Calculated properties

V₅Rh₆Zn (space group #71) by r2SCAN → V 3d electron count per atom (filled states) 3.8, occupied V 3d band centre relative to EF -2.10 eV, Rh 4d electron count per atom (filled states) 8.3, occupied Rh 4d band centre relative to EF -3.18 eV, Zn 3d electron count per atom (filled states) 9.9, occupied Zn 3d band centre relative to EF -7.24 eV
SrTiO₃ (space group #74), O vacancy, 8g site at (0.25, 0.51, 0.25) by r²SCAN with HSE06 band edges (remark: further charges may be stable; By its imaginary polar vibration the perfect crystal would distort at 0 K, and these numbers are for the undistorted form) → charge-state transition level (2+/1+) referenced to the VBM 3.38 eV, charge-state transition level (2+/1+) under the CBM 0.00 eV, charge-state transition level (1+/0) referenced to the VBM 3.38 eV, charge-state transition level (1+/0) under the CBM 0.00 eV
MgIn₂TiO₆ (space group #146), T = 300 K by r2SCAN → lattice thermal conductivity along the a axis 8.5 W/m·K, κL,b 8.5 W/m·K, κph ∥ c 7.9 W/m·K
BiTaO4 (space group Pnna) by r2SCAN → G 49 GPa, E 126 GPa
La₂InFeO₆ (space group #148) by PBEsol+SOC (remark: not the ground state) → largest single-site spin moment (m_max) 3.954 μ_B, maximum on-site orbital magnetic moment (absolute value) 0.018 μ_B
AgAuZn (space group P63/mmc) by r2SCAN → DOS at the Fermi level 0.27 per eV per atom
SnMoSe₄ (space group #8) by mBEEF (remark: doubtful: it includes the strain energy of another functional's geometry) → heat of formation -0.14 eV atom⁻¹
theta-Al₂O₃, H interstitial defect by HSE06 (remark: shallow levels aren't counted) → most positive stable charge state 1 e, lowest charge at which the defect is stable -1 e
FeAlO(PO4) (space group P21/c) by r²SCAN+U → elastic tensor component C46 9.4 GPa
BiNiF₅ (space group #15) by r²SCAN+U → net spin moment 0.00 μB/atom
amorphous Mg36Al33Si31 oxide by r2SCAN (remark: a learned potential made the glass) → static dielectric constant 7.665
Lu₂AgSn (space group #225) by PBEsol → lowest q = 0 optical phonon frequency ν_opt (minus sign if imaginary) 75.59 cm⁻¹